Calculated properties

When Cr₂S₃ [R3̄c, no. 167] is calculated with v2-sregTM, the magnetic moment is 0.00 μB per formula unit.

When Sc₄RuCo [P4/mmm, no. 123] is calculated with PBEsol+SOC, the net moment is 0.59 μB/formula unit.

When Zr3SiO8 [I-42m] is calculated with r²SCANh, the total spin moment is 0.00 μB/formula unit.

When ScRuSn2 [Pbam] is calculated with DFT-r2SCAN, the net magnetic moment is 0.00 μB/formula unit.

When Zn₈Ti₇VN₁₆ [P1, no. 1] is calculated with r²SCANh (remark: the magnetic order is undecided), the net magnetic moment per formula unit is 1.00 μB.

When PaCF [C2/m, no. 12] is calculated with DFT-r2SCAN, the total magnetic moment is 0.00 μB/formula unit.

We ran DFT-PBE on CdAuI3 [I4122] and found that its net magnetic moment is 0.00 μB/formula unit.

When BaAu₂As₂ [I4/mmm, no. 139] is calculated with DFT-r2SCAN, the magnetic moment per formula unit is 0.00 μB.